Simulation summary

GaBPSb (Pmm2) was studied in MACE-MPA-0 (machine-learned potential), where its unit cell volume equals 75.41 Å³ and its number of atoms in the cell equals 4.

Y3Fe5O12 (Ia-3d) was studied in r2SCAN+U, where its unit cell volume equals 1904 Å³, its number of atoms in the cell equals 160 and its volume per atom equals 11.90 Å³.

NiPdIn2 (Pmm2) was studied in DFT-r2SCAN, where its unit cell volume (12 atoms) equals 195.9 Å³.

Within DFT-r2SCAN, Rb2Zn5As4 (Cmcm) is found to have a unit cell volume of 972.0 Å³, a number of atoms in the cell of 44 and a volume per atom of 22.09 Å³.

Ba3(BO3)As (P6_3/mmc) was studied in r2SCAN+rVV10, where its unit cell volume (Z = 2) equals 362.9 Å³.

NbMnCo4 (F-43m) was studied in DFT-r2SCAN, where its unit cell volume (24 atoms) equals 297.6 Å³.

ScNbO4 (C2/c) was studied in DFT-HSE06, where its unit cell volume (Z = 4) equals 262.8 Å³.

YSc2ZnN (P4/mmm) was studied in MACE-MPA-0 (machine-learned potential), where its unit cell volume (Z = 1) equals 92.67 Å³.

HfTiN (Cmmm) was studied in PET-OMAD-S (machine-learned potential), where its unit cell volume equals 162.5 Å³ and its number of atoms in the cell equals 12.

CaMg26O27 (Fm-3m) was studied in r2SCAN+rVV10, where its unit cell volume equals 2033 Å³, its number of formula units Z equals 4 and its volume per atom equals 9.410 Å³.

Tb2Cu3Cr3Te6 (P-3m1) was studied in DFT-r2SCAN, where its unit cell volume (14 atoms) equals 336.3 Å³.

Within DFT (LDA), WTi3O8 (C2/m) (remark: doubtful) is found to have a unit cell volume of 248.9 Å³ and a number of formula units Z of 2.

Within DFT-r2SCAN, ScB13C (Ima2) is found to have a unit cell volume (60 atoms) of 454.8 Å³.

Within DFT-PBEsol, RuIrPd (P3m1) is found to have a unit cell volume (Z = 2) of 83.75 Å³ and a volume per atom of 13.96 Å³.

Within rVV10, Cd2MnICl5 (Cm) is found to have a unit cell volume (Z = 2) of 480.9 Å³.

Within PBE0, Co2O(PO4) (C2/c) is found to have a unit cell volume (32 atoms) of 345.6 Å³.

La4S4TeSe (C2/m) was studied in r2SCAN+D4+SOC, where its unit cell volume equals 689.4 Å³ and its number of formula units Z equals 2.

Within DFT-PBEsol, Rb3TaTe2Po2 (Fmm2) is found to have a unit cell volume (32 atoms) of 1373 Å³.

BP (P-6m2) was studied in PET-OMAD-S (machine-learned potential), where its unit cell volume (2 atoms) equals 20.67 Å³.

Within DFT-r2SCAN, rock-salt ZrN is found to have a unit cell volume of 96.47 Å³ and a number of formula units Z of 4.

Within LAK, A15 Cr3Ge is found to have a unit cell volume of 97.15 Å³ and a number of atoms in the cell of 8.

Y4ZnC2Bi (P-6m2) was studied in DFT-PBEsol, where its unit cell volume equals 169.1 Å³, its number of formula units Z equals 1 and its volume per atom equals 21.14 Å³.

InGaB2As4 (Amm2) was studied in DFT (LDA), where its unit cell volume equals 297.3 Å³, its number of atoms in the cell equals 16 and its volume per atom equals 18.58 Å³.

HfZrTa4 (F-43m) was studied in DFT-PBEsol, where its unit cell volume (24 atoms) equals 468.2 Å³.